| Formula | Space group | Functional | Reflectance at 450 nm [%] | Reflectance at 550 nm [%] | Reflectance at 633 nm [%] | Reflectance at 650 nm [%] |
|---|---|---|---|---|---|---|
| CoNi3Si2 | Ibam | r2SCAN | 51 | 54 | 56 | 56 |
| Mg7Ba2 | R-3m, rhombohedral | r2SCAN | 67 | 69 | 70 | 69 |
| PtPd2Co2 | Immm, orthorhombic | r2SCAN | 63 | 65 | 67 | 68 |
| Pd7GeSb2 | I4/mmm, tetragonal | r2SCAN | 55 | 62 | 63 | 63 |
| BaNiP | P21/c | r2SCAN | 35 | 40 | 46 | 47 |
| Sc3Ru3SiAs2 | P-62m | r2SCAN | 46 | 46 | 51 | 51 |
| Al3CuRh2Zr3 | P-62m, hexagonal | r2SCAN | 54 | 59 | 57 | 57 |
| Fe3Ta | Fm-3m, cubic | r2SCAN | 50 | 56 | 57 | 56 |
| InAg5Eu | Pnma, orthorhombic | r2SCAN | 66 | 68 | 72 | 72 |
| Ga2AgSr2 | Amm2, orthorhombic | r2SCAN | 44 | 44 | 58 | 59 |
| AlIn3Hf12 | P4/mmm, tetragonal | r2SCAN | 54 | 58 | 64 | 64 |
| Ga2RuSc | P21/m, monoclinic | r2SCAN | 48 | 51 | 54 | 55 |
| TaSnTe2 | P63/mmc, hexagonal | r2SCAN+rVV10 | 40 | 39 | 46 | 47 |
| Sr2Sc4As3O2 | I4/mmm | r2SCAN | 25 | 21 | 15 | 15 |
| Au8Pd2Sc | C2/m, monoclinic | r2SCAN | 56 | 58 | 59 | 60 |
| Ru2TbCP | Cmcm, orthorhombic | r2SCAN | 48 | 48 | 48 | 49 |